First-principles data

Crystal  Symmetry  Theory  Theoretical band-gap energy [eV]
Bi₂ScIrO₈  Cmmm  HSE06 hybrid DFT  0.00
C12N2F10  C2/c  r²SCAN+rVV10  2.02